First-principles data

Q: What does DFT (r2SCAN) give for In2Te (space group Cmcm) (+2% biaxial strain in the (100) plane)?
A: The longest distance from Te to its first shell of neighbours is 3.252 Å and the strain normal to the (100) plane is -1.193 %.